First-principles data

According to SCAN+rVV10, TiNbMo4 intermetallic in P-3m1, No. 164 has a cell volume (Z = 1) of 94.76 Å³.
At the r2SCAN+rVV10 level, MoO3H3 in P-6, No. 174 shows a volume of the unit cell of 143.8 Å³ and a number of formula units Z of 2.